Calculated properties

1. trigonal BaFeSbO6 (P312, no. 149), AFM, alternating (10-11) planes: GGA-PBEsol net magnetic moment μ 0.00 Bohr magnetons per atom
2. CaNb2S6 (P1): r2SCAN meta-GGA largest atomic magnetic moment 0.22 μ_B, Js 0.00 T, magnitude of the spin polarisation P at the Fermi energy 0.00 %, magnetic energy difference ΔE = E_other − EFM (lowest-energy other order) -4 meV per magnetic atom
3. Hg2GeO4 (Fddd), (010) surface, ending in 2 O over Hg, from the bulk band edges: HSE06 hybrid DFT conduction band minimum below the vacuum level 5.51 eV
4. Ta3CoB4 (I41/amd): r2SCAN meta-GGA net magnetic moment μ 0.00 Bohr magnetons per atom
5. monoclinic Rb2SnAsH (P2_1/m, no. 11): r²SCAN+rVV10 me* 0.24 m_e
6. orthorhombic Ti6ZnC4 (titanium zinc carbide) (Cmcm, no. 63): r2SCAN meta-GGA real part of the dielectric function at 633 nm 5.5, imaginary part of the dielectric constant at a wavelength of 633 nm 15
7. cubic intermetallic ScCoPdZn (F-43m, no. 216), neutral oxygen in an interstitial position (O_{i}), supercell size: 32 atoms: r2SCAN meta-GGA largest displacement of a host atom 0.477 Å
8. Cu2(OH)3Cl (P21/c): r²SCAN shifted to the HSE06 gap static refractive index n(0) 1.82, optical permittivity ε_opt 3.32, refractive index at 589 nm 1.87, zero-frequency electronic birefringence Δn(0) 0.069, 589 nm birefringence 0.085, Abbe number (νd) 24; vs measured: refractive index = 1.842 (clinoatacamite, at 589 nm, middle principal value); Cu2(OH)3Cl (atacamite, Pnma): size of the birefringence = 0.049 (at 589 nm, gamma minus alpha)